First-principles data

Calculations on the (0001) surface of GeSb2Se4 [R-3m] (ending in Se over Sb) with r2SCAN+rVV10 yield a cleavage energy of 19.9 meV/Å^2 and a direction-averaged surface stress (tensile positive) of 0.1 N/m.

Calculations on Ca6TiO8 [Fm-3m] with DFT-r2SCAN yield a high-frequency dielectric constant of 3.58, an ε<sub>ionic</sub> of 11.7, a refr. index of 1.89, a birefringence of 0.000, a reflectance R (hν < E<sub>g</sub>) of 0.095 and an α<sub>e</sub> of 23.0 Å³ per formula unit.

Calculations on La6Al2Ge [P-62m] with DFT-r2SCAN yield a bulk elastic modulus of 41 GPa.

With r2SCAN with HSE06 band edges, we obtain for interstitial O in SrTiO3 [P4mm] (in the growth that favours it most) (remark: further charges may be stable; By its imaginary polar vibration the perfect crystal would distort at 0 K, and these numbers are for the undistorted form) a defect formation energy E^f for a mid-gap Fermi level of 2.73 eV.

Calculations on the calcium gallium phosphide CaGa<sub>2</sub>P<sub>2</sub> [P6<sub>3</sub>/mmc, No. 194] with DFT-r2SCAN yield a distance to the convex hull of 0.0 meV atom⁻¹, a cohesive energy (E<sub>coh</sub>) of 3.72 eV/atom and a density of 3.83 g/cm^3. In the lab, CaGa2P2 (P63/mmc) shows a density of 3.853 g/cm³ (hexagonal, single crystal, 200 K, X-ray density).

With DFT-r2SCAN, we obtain for intermetallic Ti<sub>2</sub>MoSn [P4/mmm, No. 123] a DOS at E<sub>F</sub> with SOC of 0.48 per eV per atom.

With r2SCAN with HSE06 band edges, we obtain for Nb substituting for Hf (Nb<sub>Hf</sub>) in hafnium sulfide HfS<sub>2</sub> [Fd-3m, No. 227] (under the most favorable growth conditions for the defect) an E<sub>form</sub> at the VBM (q = +1) of -0.41 eV, an E<sub>form</sub> at the VBM (q = 0) of 0.68 eV, an E<sub>form</sub> at the VBM (q = -1) of 2.05 eV and an E<sub>form</sub> at the VBM (q = -2) of 3.82 eV.

With r2SCAN+rVV10 shifted to the HSE06 gap, we obtain for KTlAgBr6 [C2] a theoretical offset of the absorption onset above the band gap of 0.15 eV, an optical absorption edge at 10 μm⁻¹ (direct transitions only) of 1.31 eV, a coefficient of direct absorption for 589 nm light of 12 per μm and an ideal solar cell efficiency for a 0.5 μm thick absorber with direct absorption only of 22.7 %.

Calculations on the (010) Y<sub>2</sub>TeSe<sub>2</sub> surface [Immm, No. 71] with r2SCAN+rVV10 yield an E<sub>surf</sub> of 0.5 J m⁻².

Calculations on NdTe(100) (Fm-3m) on top of Mg<sub>3</sub>Nb<sub>6</sub>O<sub>11</sub>(01-12) (P-3m1) with r2SCAN+rVV10 with HSE06 band edges (remark: this method failed a lab check: a barrier's change between two metals on one substrate; 4f levels left out) yield an electron Schottky barrier of 0.40 eV and a hole Schottky barrier of 0.78 eV.

Calculations on the strontium calcium zinc arsenide SrCaZnAs<sub>2</sub> [Cmc2<sub>1</sub>, No. 36] with r2SCAN + spin-orbit coupling (remark: The undoped crystal's own electrons and holes change the coefficient by 10 μV/K or more up to 10¹⁸ per cm³ at 900 K, and the second set's often at heavier doping and lower temperature too. Those values hang on the gap, and on giving electrons and holes the same relaxation time. r2SCAN usually makes a gap too narrow. HSE06 gives these bands a gap of 1.24 eV) yield a σ/τ (undoped, 600 K) of 0.00028 ×10¹⁸ per Ω m s and a σ/τ (undoped, 900 K) of 0.013 ×10¹⁸ per Ω m s.

With r2SCAN+D4, we obtain for Bi3SbS6 [P21/m] a magnetic moment per atom of 0.0 μB/atom.

With DFT-PBEsol, we obtain for m-LaNbO<sub>4</sub> (uniaxial strain ∥ [001]: +0.8%) a lowest zone-centre optic mode frequency (negative when imaginary) of 111.1 cm-1, an ε<sub>∞</sub> (isotropic average) of 4.909 and a direction-averaged n(0) of 2.216. As measured, unstrained LaNbO4 (C2/c) has a refractive index of 2.2 (at 589 nm, greatest principal value).

With DFT-r2SCAN, we obtain for Hf3Zr2Si4 [P21/c] a percentage of the positive CTE contribution offset by negative-Grüneisen modes at 300 K (r2SCAN) of 0.00 %, a mean linear thermal expansion coefficient at 300 K within the full quasi-harmonic approximation (r2SCAN) of 7.6 10⁻⁶/K and a r2SCAN mismatch in average coefficient of linear thermal expansion at 300 K against a target of 21 × 10⁻⁶/K of 13.7 10⁻⁶/K.

With r2SCAN+U, we obtain for the strontium iron titanium oxide Sr<sub>3</sub>Fe<sub>2</sub>TiO<sub>9</sub> [P-3m1, No. 164] a N(E<sub>F</sub>) of 0.073 per eV per atom.

With r2SCAN+U, we obtain for the radium manganese tantalum oxide Ra<sub>3</sub>MnTa<sub>2</sub>O<sub>9</sub> [P-3m1, No. 164] a distance to the convex hull of 0.0 meV atom⁻¹, a density of 9.39 g/cm^3 and a formation energy with SOC of -3.166 eV/atom.

With DFT-HSE06, we obtain for the iridium beryllium silicide Ir<sub>6</sub>Be<sub>5</sub>Si [Immm, No. 71] a theoretical E<sub>g</sub> of 0.0 eV.

With DFT-r2SCAN, we obtain for the (110) intermetallic WFe<sub>4</sub>Pt surface [F-43m, No. 216] (a half-occupied layer of Fe termination above WFe<sub>2</sub>Pt) a direction-averaged surface stress (tensile positive) of 2.5 N/m.

Calculations on intermetallic Ga<sub>2</sub>Sn [P6<sub>3</sub>/mmc, No. 194] with DFT-r2SCAN yield a product of resistivity and electron mean free path along the least favourable axis of 8.34 ×10⁻¹⁶ Ω m².

Calculations on intermetallic CrAgAu<sub>6</sub> [P4/mmm, No. 123] with r2SCAN + spin-orbit coupling yield an orbital magnetic moment of silver with spins along c of 0.002 μB and an Ag orbital moment for magnetization along the a axis of 0.004 μB.

Calculations on Cd4Zn2SeS3Te2 [C2] (-4.5% biaxial strain in the (001) plane) with DFT-r2SCAN yield a lowest zone-centre optic mode frequency (negative when imaginary) of 30.51 cm-1.

With rVV10, we obtain for ordered HfS<sub>1.5</sub>Se<sub>0.5</sub> [R3m, No. 160] an average volume per atom of 23 A^3/atom.

Calculations on the potassium thallium selenide KTlSe [P2<sub>1</sub>/m, No. 11] with DFT-HSE06 yield an average volume per atom of 36 A^3/atom.

Calculations on RbNdS<sub>2</sub>(10-14) (R-3m) with a Sr<sub>2</sub>Ru<sub>3</sub>O<sub>10</sub>(110) (C2/m) overlayer with r2SCAN+rVV10 (remark: this method failed a lab check: work of separation) yield a work of separation (WoS) of 0.86 J m⁻².